intermetallic Ti2Zn3Ga (Pmm2)
functional: r2SCAN
imaginary part of the interband dielectric function at 0.5 eV: 34
imaginary part of the interband dielectric function at 0.75 eV: 33
imaginary part of the interband dielectric function at 1 eV: 34
imaginary part of the interband dielectric function at 1.25 eV: 30
imaginary part of the interband dielectric function at 1.5 eV: 23
imaginary part of the interband dielectric function at 2 eV: 15

yttrium iridium germanide (Y3IrGe3) (C2/m)
functional: r2SCAN
imaginary part of the interband dielectric function at 0.5 eV: 45
imaginary part of the interband dielectric function at 0.75 eV: 37
imaginary part of the interband dielectric function at 1 eV: 28
imaginary part of the interband dielectric function at 1.25 eV: 21
imaginary part of the interband dielectric function at 1.5 eV: 14
imaginary part of the interband dielectric function at 2 eV: 12

intermetallic SrAu8Bi3 (P3m1)
functional: r2SCAN
imaginary part of the interband dielectric function at 3 eV: 14
imaginary part of the interband dielectric function at 5 eV: 6.1

intermetallic SrIr2GaSn (P4/nmm)
functional: r2SCAN
imaginary part of the interband dielectric function at 0.5 eV: 39
imaginary part of the interband dielectric function at 0.75 eV: 53
imaginary part of the interband dielectric function at 1 eV: 31
imaginary part of the interband dielectric function at 1.25 eV: 23
imaginary part of the interband dielectric function at 1.5 eV: 24
imaginary part of the interband dielectric function at 2 eV: 18

calcium gold germanide (Ca2AuGe) (P4/mmm)
functional: r2SCAN
imaginary part of the interband dielectric function at 3 eV: 6.2
imaginary part of the interband dielectric function at 5 eV: 4.5

RuCeAsO (P4/nmm)
functional: r2SCAN
imaginary part of the interband dielectric function at 0.5 eV: 19
imaginary part of the interband dielectric function at 0.75 eV: 15
imaginary part of the interband dielectric function at 1 eV: 15
imaginary part of the interband dielectric function at 1.25 eV: 11
imaginary part of the interband dielectric function at 1.5 eV: 15
imaginary part of the interband dielectric function at 2 eV: 15

intermetallic Hf3RhZn2 (P4/mmm)
functional: r2SCAN
imaginary part of the interband dielectric function at 3 eV: 11
imaginary part of the interband dielectric function at 5 eV: 9.9

intermetallic La3NiAg (C2/m)
functional: r2SCAN
imaginary part of the interband dielectric function at 0.5 eV: 97
imaginary part of the interband dielectric function at 0.75 eV: 57
imaginary part of the interband dielectric function at 1 eV: 44
imaginary part of the interband dielectric function at 1.25 eV: 33
imaginary part of the interband dielectric function at 1.5 eV: 26
imaginary part of the interband dielectric function at 2 eV: 19

Ti5Ru6Sb (Immm)
functional: r2SCAN
imaginary part of the interband dielectric function at 0.5 eV: 17
imaginary part of the interband dielectric function at 0.75 eV: 15
imaginary part of the interband dielectric function at 1 eV: 17
imaginary part of the interband dielectric function at 1.25 eV: 20
imaginary part of the interband dielectric function at 1.5 eV: 34
imaginary part of the interband dielectric function at 2 eV: 29

intermetallic La4NiIn (C2/c)
functional: r2SCAN
imaginary part of the interband dielectric function at 3 eV: 10
imaginary part of the interband dielectric function at 5 eV: 5.3

calcium palladium germanide (Ca4Pd3Ge) (Pmm2)
functional: r2SCAN
imaginary part of the interband dielectric function at 0.5 eV: 41
imaginary part of the interband dielectric function at 0.75 eV: 39
imaginary part of the interband dielectric function at 1 eV: 23
imaginary part of the interband dielectric function at 1.25 eV: 20
imaginary part of the interband dielectric function at 1.5 eV: 17
imaginary part of the interband dielectric function at 2 eV: 11

intermetallic Zr2Cu2Au (P4/mbm)
functional: r2SCAN
imaginary part of the interband dielectric function at 3 eV: 14
imaginary part of the interband dielectric function at 5 eV: 8.9

intermetallic Mo3Cr (Cmmm)
functional: r2SCAN
imaginary part of the interband dielectric function at 3 eV: 28
imaginary part of the interband dielectric function at 5 eV: 17

InAsTe3 (P21/m)
functional: r2SCAN+rVV10
imaginary part of the interband dielectric function at 0.5 eV: 2.0
imaginary part of the interband dielectric function at 0.75 eV: 4.6
imaginary part of the interband dielectric function at 1 eV: 8.7
imaginary part of the interband dielectric function at 1.25 eV: 13
imaginary part of the interband dielectric function at 1.5 eV: 20
imaginary part of the interband dielectric function at 2 eV: 27

Sr3Ag4Ge2 (C2/m)
functional: r2SCAN
imaginary part of the interband dielectric function at 0.5 eV: 71
imaginary part of the interband dielectric function at 0.75 eV: 32
imaginary part of the interband dielectric function at 1 eV: 23
imaginary part of the interband dielectric function at 1.25 eV: 16
imaginary part of the interband dielectric function at 1.5 eV: 18
imaginary part of the interband dielectric function at 2 eV: 16

intermetallic Sr3Ir7Ga2 (R-3m)
functional: r2SCAN
imaginary part of the interband dielectric function at 3 eV: 11
imaginary part of the interband dielectric function at 5 eV: 6.4

yttrium scandium tin carbide (YSc2SnC) (P4/mmm)
functional: r2SCAN
imaginary part of the interband dielectric function at 0.5 eV: 0.05
imaginary part of the interband dielectric function at 0.75 eV: 2.2
imaginary part of the interband dielectric function at 1 eV: 8.7
imaginary part of the interband dielectric function at 1.25 eV: 18
imaginary part of the interband dielectric function at 1.5 eV: 17
imaginary part of the interband dielectric function at 2 eV: 16

VNi9Ge2 (P4/mmm)
functional: r2SCAN
imaginary part of the interband dielectric function at 3 eV: 13
imaginary part of the interband dielectric function at 5 eV: 7.2

Ag3Zn12Al (P4/mmm)
functional: r2SCAN
imaginary part of the interband dielectric function at 3 eV: 8.2
imaginary part of the interband dielectric function at 5 eV: 2.1

intermetallic CrRh5Cu2 (I4/mmm)
functional: r2SCAN
imaginary part of the interband dielectric function at 3 eV: 17
imaginary part of the interband dielectric function at 5 eV: 5.0

intermetallic CuAuIn2 (Amm2)
functional: r2SCAN
imaginary part of the interband dielectric function at 3 eV: 8.1
imaginary part of the interband dielectric function at 5 eV: 3.4

Co2HfSi (Fm-3m)
functional: r2SCAN
imaginary part of the interband dielectric function at 0.5 eV: 8.3
imaginary part of the interband dielectric function at 0.75 eV: 6.3
imaginary part of the interband dielectric function at 1 eV: 7.6
imaginary part of the interband dielectric function at 1.25 eV: 9.3
imaginary part of the interband dielectric function at 1.5 eV: 8.6
imaginary part of the interband dielectric function at 2 eV: 9.0

intermetallic YTiSn (P4/nmm)
functional: r2SCAN
imaginary part of the interband dielectric function at 3 eV: 9.2
imaginary part of the interband dielectric function at 5 eV: 7.4

KAu4Sn6 (Fddd)
functional: r2SCAN
imaginary part of the interband dielectric function at 3 eV: 13
imaginary part of the interband dielectric function at 5 eV: 4.9

intermetallic La2PdPt4Zn3 (P-4m2)
functional: r2SCAN
imaginary part of the interband dielectric function at 0.5 eV: 56
imaginary part of the interband dielectric function at 0.75 eV: 53
imaginary part of the interband dielectric function at 1 eV: 42
imaginary part of the interband dielectric function at 1.25 eV: 29
imaginary part of the interband dielectric function at 1.5 eV: 24
imaginary part of the interband dielectric function at 2 eV: 17

BaPtSi4 (C2/m)
functional: r2SCAN
imaginary part of the interband dielectric function at 0.5 eV: 22
imaginary part of the interband dielectric function at 0.75 eV: 23
imaginary part of the interband dielectric function at 1 eV: 29
imaginary part of the interband dielectric function at 1.25 eV: 28
imaginary part of the interband dielectric function at 1.5 eV: 26
imaginary part of the interband dielectric function at 2 eV: 23

intermetallic SrYPd4 (F-43m)
functional: r2SCAN
imaginary part of the interband dielectric function at 3 eV: 13
imaginary part of the interband dielectric function at 5 eV: 5.5

intermetallic La3Rh2In4 (P-6)
functional: r2SCAN
imaginary part of the interband dielectric function at 0.5 eV: 60
imaginary part of the interband dielectric function at 0.75 eV: 39
imaginary part of the interband dielectric function at 1 eV: 22
imaginary part of the interband dielectric function at 1.25 eV: 24
imaginary part of the interband dielectric function at 1.5 eV: 25
imaginary part of the interband dielectric function at 2 eV: 24

bismuth hafnium telluride (BiHfTe) (R-3m)
functional: r2SCAN+rVV10
imaginary part of the interband dielectric function at 0.5 eV: 12
imaginary part of the interband dielectric function at 0.75 eV: 18
imaginary part of the interband dielectric function at 1 eV: 33
imaginary part of the interband dielectric function at 1.25 eV: 21
imaginary part of the interband dielectric function at 1.5 eV: 15
imaginary part of the interband dielectric function at 2 eV: 14

ZnGaSb2 (I-42d)
functional: r2SCAN+rVV10
imaginary part of the interband dielectric function at 3 eV: 6.5
imaginary part of the interband dielectric function at 5 eV: 9.9

intermetallic La3Cu4 (Cmcm)
functional: r2SCAN
imaginary part of the interband dielectric function at 0.5 eV: 105
imaginary part of the interband dielectric function at 0.75 eV: 67
imaginary part of the interband dielectric function at 1 eV: 47
imaginary part of the interband dielectric function at 1.25 eV: 38
imaginary part of the interband dielectric function at 1.5 eV: 31
imaginary part of the interband dielectric function at 2 eV: 18

intermetallic Zr2MoGa (P4/mmm)
functional: r2SCAN
imaginary part of the interband dielectric function at 3 eV: 28
imaginary part of the interband dielectric function at 5 eV: 9.2